According to HSE06, the Va(Si)–Te(Si) complex in Si (remark: the host may rearrange around v_Si(-2)) has a binding energy (positive if they attract) (Fermi level at the conduction band's bottom) of 2.77 eV.
According to r2SCAN+rVV10, glassy Si-P-Y-O (cation ratio Si:P:Y = 63:25:12) (remark: a learned potential made the glass) has a density of 2.66 g/cm³.
At the r2SCAN+U and HSE06 level, FeZn₂SbO₆ in R3 shows a strongest infrared line of 407 cm-1, a strongest infrared line's intensity of 2818 km/mol, a total infrared intensity of 8143 km/mol and a highest polar longitudinal frequency of 724 cm-1.
At the r²SCAN level, AlCu₂Co₂Rh in Imm2 shows a density of 8.401 g/cm³, a mean distance to the nearest neighbour of 2.420 Å, a lattice constant a of 4.153 Å, a lattice constant b of 4.904 Å, a lattice constant c of 7.276 Å and a mean distance from the Rh site to its 11 nearest neighbours of 2.578 Å.